Computed values

## AuSe4S2Br2 (P-1, No. 2), (10-1) facet
r2SCAN+rVV10 results
work function: 5.23 eV

## Bi3Se4 (R-3m), (0001) surface
r2SCAN+D4 results
work function: 4.63 eV

## Ti4Ni4Ge7 (I4/mmm), (310) surface, no spin
r2SCAN results
work function: 4.52 eV

## HgSnSe (Cmme, No. 67), (111) facet, top layer Hg, then Sn
r2SCAN+rVV10 results
work function: 4.02 eV

## NbNiGe (Pnma, No. 62), (012) facet, NSP calculation
r2SCAN results
work function: 4.40 eV

## CaPt3Ga2 (P6/mmm, No. 191), (20-21) facet, top layer Ca, then Ga
r2SCAN results
work function: 3.76 eV

## tetragonal Mo5Si3, (321) facet
PBEsol results
work function: 4.46 eV

## hexagonal Sc3In (P63/mmc, No. 194), (0001) facet, top layer Sc3In, then Sc3In
r2SCAN results
work function: 3.80 eV